DFT results

MgNaAgSnS4 [I-4]; DFT (PBEsol); unit-cell volume 390.9 Å³; number of formula units Z 2
CsCaBr3 (caesium calcium bromide) [P63/mmc, #194]; MACE-MPA-0 (machine-learned potential); unit-cell volume 399.7 Å³; number of formula units Z 2
Mg5S3Se2 [I-4m2]; r2SCAN meta-GGA; unit-cell volume 479.2 Å³; number of formula units Z 2
In5PAs4 [I-4m2]; r2SCAN meta-GGA; unit-cell volume 558.5 Å³; number of formula units Z 2
monazite-type bismuth(III) arsenate; r2SCAN meta-GGA; unit-cell volume 323.8 Å³; number of formula units Z 4
V3Ni4 [I4/mmm]; r2SCAN meta-GGA; unit-cell volume (Z = 2) 162.5 Å³; volume per atom 11.61 Å³
AgCuZnSiTe4 [I-4, #82]; DFT (PBEsol); unit-cell volume (Z = 2) 440.3 Å³
TiHf2NbO8 [Cmm2]; r2SCAN meta-GGA; unit-cell volume 284.4 Å³; number of atoms in the cell 24; volume per atom 11.85 Å³
Ba-Sr-Ca compound BaSr6Ca2 [C2/m, #12]; r2SCAN meta-GGA; unit-cell volume (18 atoms) 983.3 Å³
mercury beryllium telluride (Hg2BeTe3) [P-3m1, #164]; HSE06 hybrid DFT; unit-cell volume 149.5 Å³; number of atoms in the cell 6
potassium magnesium bromide (KMgBr3) [Cmcm, #63]; r2SCAN+rVV10; unit-cell volume (20 atoms) 550.4 Å³; volume per atom 27.52 Å³
NiCo2SiGe [P-6m2]; HSE06 hybrid DFT; unit-cell volume (5 atoms) 59.27 Å³; volume per atom 11.85 Å³
nickel titanium sulfide (Ni3Ti2S2) [R-3m, #166]; DFT (PBE); unit-cell volume (hexagonal axes, 21 atoms) 286.5 Å³
Sc2SnSiSe6 [P-1, #2]; r2SCAN+rVV10; unit-cell volume (20 atoms) 507.6 Å³; volume per atom 25.38 Å³
potassium platinum phosphide (K2PtP2) [Cmcm, #63]; r2SCAN meta-GGA; unit-cell volume 529.0 Å³; number of atoms in the cell 20
potassium silver molybdenum fluoride (K2AgMoF6) [Fm-3m, #225]; r2SCAN+U; unit-cell volume 684.8 Å³; number of formula units Z 4
NbMoReWS8 [Pmm2, #25]; r2SCAN+D3(BJ); unit-cell volume (12 atoms) 214.8 Å³
NiAs-type nickel antimonide; r2SCAN meta-GGA; unit-cell volume 68.47 Å³; number of atoms in the cell 4
S [P3121]; DFT (PBE); unit-cell volume 96.95 Å³; number of atoms in the cell 3
La-Ag-Pb compound LaAg2Pb2 [I4/mmm, #139]; DFT (PBEsol); unit-cell volume (10 atoms) 255.7 Å³
calcium lead chromium oxide (CaPbCr2O8) [P-3m1, #164]; r2SCAN meta-GGA; unit-cell volume (12 atoms) 196.8 Å³
NbGe2Sb [P3m1, #156]; DFT-LDA; unit-cell volume (12 atoms) 283.1 Å³
yttrium copper hafnium sulfide (YCuHfS4) [Imma, #74]; DFT (PBEsol); unit-cell volume 581.5 Å³; number of atoms in the cell 28
Ag6BSi2 [P-62m]; SevenNet-0 (machine-learned potential); unit-cell volume (Z = 1) 149.9 Å³
Ca-In compound Ca4In3 [R-3, #148]; r2SCAN meta-GGA; unit-cell volume (hexagonal axes) 1241 Å³; number of formula units Z 6
YScCu2O2S2 [P4mm, #99]; r2SCAN meta-GGA; unit-cell volume 115.1 Å³; number of atoms in the cell 8; volume per atom 14.38 Å³
2H-GeSi; r2SCAN+rVV10; unit-cell volume 84.56 Å³; number of formula units Z 2
FeNbO4 (iron orthoniobate) [Cmmm, #65]; MACE-MPA-0 (machine-learned potential) (remark: not the ground state); unit-cell volume 138.5 Å³; number of formula units Z 2
BaAlGaPo4 [I222, #23]; r2SCAN meta-GGA; unit-cell volume (14 atoms) 539.2 Å³
CuInSe2 (copper indium diselenide) [P3m1, #156]; DFT (PBE); unit-cell volume 101.9 Å³; number of formula units Z 1
palladium carbide (Pd3C2) [P-31m, #162]; r2SCAN meta-GGA; unit-cell volume (Z = 4) 265.2 Å³
hafnium nitride (Hf4N5) [C2/m, #12]; r2SCAN meta-GGA; unit-cell volume (Z = 2) 229.3 Å³; volume per atom 12.74 Å³